Computed values

r2SCAN+rVV10 run on orthorhombic NdPbSb3 (Aem2, orthorhombic) finished: unit cell volume (Z = 4) = 605.0 Å³
r2SCAN+rVV10 run on monoclinic KCeAlS4 (P21/m, monoclinic) finished: volume of the conventional unit cell = 346.5 Å³, number of formula units Z = 2, volume per atom = 24.75 Å³
MACE-MPA-0 (machine-learned potential) run on orthorhombic Sr2Ga2Bi (Cmmm, orthorhombic) finished: unit cell volume (10 atoms) = 300.6 Å³
DFT (LDA) run on PbAl2HfO6 (P4/mmm) finished: unit cell volume = 98.17 Å³, number of formula units Z = 1
SCAN+rVV10 run on monoclinic Cs2AcLaSe4 (P2/m, monoclinic) finished: cell volume V (Z = 1) = 295.8 Å³
rev-vdW-DF2 run on Pt3In (I4/mmm) finished: volume of the unit cell (Z = 2) = 133.0 Å³, volume per atom = 16.63 Å³
MACE-MPA-0+D3(BJ) (machine-learned potential) run on monoclinic Bi5SbTe2S7 (Cm, monoclinic) finished: unit-cell volume = 825.4 Å³, number of atoms in the cell = 30
mBEEF run on Mg2IrSi2 (P4/mbm) finished: volume of the unit cell (Z = 2) = 157.9 Å³
r2SCAN+rVV10 run on orthorhombic Cs2GeSbAs (Ima2, orthorhombic) finished: cell volume = 797.4 Å³, number of formula units Z = 4
DFT (r2SCAN) run on hexagonal SrRh (P63/mmc, hexagonal) finished: conventional cell volume = 109.3 Å³, number of atoms in the cell = 4, volume per atom = 27.33 Å³
DFT (r2SCAN) run on tetragonal Hf5Fe4Pt (P4/mmm, tetragonal) finished: volume of the conventional unit cell = 161.3 Å³, number of formula units Z = 1
HISS run on rhombohedral WCu4 (R-3m, rhombohedral) finished: unit-cell volume (hexagonal axes, 15 atoms) = 195.5 Å³
r2SCAN+D4 run on rhombohedral titanium (Ti) (R-3m, rhombohedral) finished: unit cell volume (hexagonal axes, 12 atoms) = 207.6 Å³
DFT (r2SCAN) run on trigonal La2Y2Lu2O9 (P3m1, trigonal) finished: volume of the conventional unit cell = 213.0 Å³, number of formula units Z = 1, volume per atom = 14.20 Å³
HISS run on monoclinic MoW6Al (C2/m, monoclinic) finished: volume of the unit cell (16 atoms) = 247.8 Å³, volume per atom = 15.49 Å³
DFT (PBEsol) run on orthorhombic Ca3CdS4 (Pmmm, orthorhombic) finished: unit cell volume = 174.2 Å³, number of atoms in the cell = 8
MACE-MPA-0 (machine-learned potential) run on orthorhombic perovskite lanthanum indate finished: cell volume V (20 atoms) = 288.1 Å³, volume per atom = 14.40 Å³
DFT (PBEsol) run on RbCuWO4 (I-4) finished: conventional cell volume (14 atoms) = 259.1 Å³, volume per atom = 18.50 Å³
r2SCAN+U run on triclinic ZnPtCrO3 (P-1, triclinic) finished: volume of the conventional unit cell (12 atoms) = 132.6 Å³
DFT (r2SCAN) run on tetragonal Cd3ZnTe4 (I-42m, tetragonal) finished: cell volume V = 535.1 Å³, number of formula units Z = 2
optB88-vdW run on tetragonal BaPbGa2Al2Se8 (P422, tetragonal) finished: unit cell volume (14 atoms) = 403.4 Å³
WC run on cubic Zn5Pb3Si4 (P-43m, cubic) finished: unit cell volume (12 atoms) = 256.9 Å³
MACE-MPA-0 (machine-learned potential) run on ilmenite-type SnTiO3 (R-3) finished: unit cell volume (hexagonal axes, Z = 6) = 484.3 Å³
DFT (r2SCAN) run on monoclinic Pd8Ga2P (C2/m, monoclinic) finished: unit cell volume = 326.5 Å³, number of atoms in the cell = 22, volume per atom = 14.84 Å³
PET-MAD-S 1.6+D3(BJ) (machine-learned potential) run on orthorhombic Au2InGaO4 (Pnnm, orthorhombic) finished: volume of the conventional unit cell = 211.0 Å³, number of formula units Z = 2
DFT (PBEsol) run on BaSnO3 (Imma) finished: conventional cell volume (20 atoms) = 281.6 Å³
DFT (r2SCAN) run on monoclinic Cs2BeO2 (C2/m, monoclinic) finished: unit cell volume (20 atoms) = 461.9 Å³, volume per atom = 23.09 Å³
DFT (r2SCAN) run on orthorhombic trimanganese carbide (Mn3C) (Pnma, orthorhombic) finished: cell volume V (Z = 4) = 171.7 Å³, volume per atom = 10.73 Å³
r2SCAN+rVV10 run on Ni6In5Sn (R32) finished: volume of the conventional unit cell (hexagonal axes) = 612.8 Å³, number of atoms in the cell = 36
DFT (r2SCAN) run on cubic Zr3Ni4Sb4 (P-43m, cubic) finished: unit cell volume (11 atoms) = 222.2 Å³, volume per atom = 20.20 Å³
hybrid DFT (HSE06) run on rhombohedral Mg2Cu3P (R-3m, rhombohedral) finished: conventional cell volume (hexagonal axes) = 257.6 Å³, number of atoms in the cell = 18, volume per atom = 14.31 Å³
PET-MAD-S 1.6 (machine-learned potential) run on titanium nitride (TiN) finished: volume of the conventional unit cell (Z = 4) = 76.33 Å³, volume per atom = 9.541 Å³